formula, space group, theory, remark, result
monoclinic Mn2W, No. 12, LDA, another spin order may be lower, net magnetic moment 2.1 μB/formula unit
tetragonal CrCu3, No. 139, LDA, -, magnetic moment 0.00 μB per formula unit
rhombohedral Al3RhS6, No. 146, r2SCAN, -, magnetic moment 0.00 μB per formula unit
CoOCl2, Immm, r2SCAN+U+rVV10, -, net magnetic moment 3.65 μB per formula unit
CrO(PO4), P4/n, r2SCAN+U+rVV10, -, magnetic moment per formula unit 1.00 μB
hexagonal ZrTaSe3, No. 182, PBE, -, net magnetic moment 0.00 μB/formula unit
trigonal SrFe2Sb2, No. 164, PBEsol, another spin order may be lower, net moment per formula unit 4.82 μB
Ti2Tl2N, P63/mmc, r2SCAN, -, net magnetic moment per formula unit 0.00 μB
orthorhombic CaNb2O4, No. 57, r2SCAN, -, magnetic moment 0.00 μB/formula unit
trigonal Tl2SeO3, No. 164, r2SCAN+rVV10, -, total spin moment 0.00 μB/formula unit
tetragonal Li2CaPt2, No. 139, r2SCAN, -, total magnetic moment 0.00 μB per formula unit
tetragonal Sr2BiGaO6, No. 87, r2SCAN, -, net moment per formula unit 0.00 μB